DFT results

Formula; Symmetry; System; Method; max. power factor/τ (T = 300 K) [×10¹⁰ W/(m K² s)]; max. power factor/τ (T = 600 K) [×10¹⁰ W/(m K² s)]; max. power factor/τ (T = 900 K) [×10¹⁰ W/(m K² s)]
AgAl5Se8; P-42m; holes in the valence band; HSE06 with spin–orbit coupling; 18; 36; 52